formula, space group, method, remark, result
Pt₂Ag₃, "I4/mmm, tetragonal", SevenNet-0 (machine-learned potential), -, cell volume V 168.5 Å³; number of formula units Z 2
C₁₃H₁₃ClO₅, "C2, monoclinic", r2SCAN+rVV10, -, cell volume V 1220 Å³; number of formula units Z 4
Cu₂HgZrS₂Te₂, "C2, monoclinic", PET-OMat-S (machine-learned potential), -, cell volume V 414.0 Å³; number of formula units Z 2; volume per atom 25.87 Å³
CuCd(SeO₃)₂, "P2₁/c, monoclinic", LAK, -, cell volume V 589.2 Å³; number of atoms in the cell 40; volume per atom 14.73 Å³
Ti₃WAl₂C₂, "P3m1, trigonal", PET-MAD-S 1.6 (machine-learned potential), -, cell volume V (Z = 1) 108.9 Å³
Ag₂CoI₄, "I4̄2m, tetragonal", r2SCAN+U+rVV10, -, cell volume V 491.4 Å³; number of formula units Z 2
EuPtGe, "P2₁3, cubic", DFT-r2SCAN, -, cell volume V (Z = 4) 278.9 Å³
K₃W₂Cl₉, "R3, rhombohedral", r2SCAN+U, -, cell volume V (hexagonal axes) 1192 Å³; number of atoms in the cell 42; volume per atom 28.39 Å³
Ta₂W₃Mo₂, "R3̄m, rhombohedral", PET-MAD-S 1.6 (machine-learned potential), -, "cell volume V (hexagonal axes, 21 atoms) 344.2 Å³; volume per atom 16.39 Å³"
TaAu, Cmcm, PET-OMat-S (machine-learned potential), -, cell volume V 141.3 Å³; number of formula units Z 4; volume per atom 17.67 Å³
Sr₂InNbO₆, "P2₁/c, monoclinic", DFT-PBE, -, cell volume V (Z = 2) 275.4 Å³; volume per atom 13.77 Å³
Mn₂RuSi, "F4̄3m, cubic", DFT-r2SCAN, -, cell volume V 203.2 Å³; number of formula units Z 4
Ba3CaPt2O9, P-3m1, DFT-r2SCAN, -, cell volume V 212.4 Å³; number of atoms in the cell 15
LaGa₆Pd, "P4/mmm, tetragonal", PET-MAD-S 1.6 (machine-learned potential), -, cell volume V (Z = 1) 151.1 Å³
Ca₂Bi₂S₇, "Imma, orthorhombic", GAM, -, cell volume V 1160 Å³; number of atoms in the cell 44
Co2Ni3, C2/m, r2SCAN+rVV10, -, cell volume V (10 atoms) 105.0 Å³; volume per atom 10.50 Å³
W₃Pt₆CoCu₂, "Cmmm, orthorhombic", DFT-r2SCAN, -, cell volume V (Z = 2) 345.9 Å³
TaV₆, "I4/mmm, tetragonal", HISS, doubtful: it relaxed to a cell whose proportions differ from the given one's by over 8%, cell volume V (Z = 2) 194.3 Å³
Sn3V3C4Ge2, Pmm2, DFT-r2SCAN, -, cell volume V 204.5 Å³; number of atoms in the cell 12
TiRuIr₂O₈, "Imm2, orthorhombic", BLYP, -, cell volume V 268.8 Å³; number of atoms in the cell 24
W₂PtCo₂Si₄, "P3m1, trigonal", HSE03+SOC, -, cell volume V 129.8 Å³; number of formula units Z 1
Ni₆Ag₂Co₃CuSn₄, "Cm, monoclinic", PET-OMat-S (machine-learned potential), -, cell volume V (32 atoms) 447.8 Å³
Mg₂PdAu₆, "C2/m, monoclinic", DFT-r2SCAN, -, cell volume V 306.5 Å³; number of formula units Z 2; volume per atom 17.03 Å³
L21 MnPd₂In, -, DFT (LDA), -, cell volume V (Z = 4) 242.0 Å³
Ti3VC3N, Amm2, DFT-PBEsol, -, cell volume V (Z = 2) 150.9 Å³; volume per atom 9.433 Å³
MnBiO₃, "Pm3̄m, cubic", PET-OMat-S (machine-learned potential), -, cell volume V 60.39 Å³; number of formula units Z 1
rock-salt InN, Fm-3m, LAK, -, cell volume V 104.3 Å³; number of formula units Z 4
SbF₃, "Fm3̄m, cubic", DFT-PBEsol, -, cell volume V (Z = 4) 175.7 Å³
SnGe₇Pb₄, "P3m1, trigonal", r2SCAN+rVV10, -, cell volume V 350.9 Å³; number of formula units Z 1
Mg2ZnS3, Cc, DFT-r2SCAN, -, cell volume V (Z = 4) 518.9 Å³
WIr₂Co, "Cmcm, orthorhombic", MACE-MPA-0 (machine-learned potential), -, cell volume V (16 atoms) 220.1 Å³; volume per atom 13.76 Å³
ScBiFe₂O₆, "R3, rhombohedral", PET-OMat-S (machine-learned potential), -, cell volume V (hexagonal axes) 362.9 Å³; number of formula units Z 3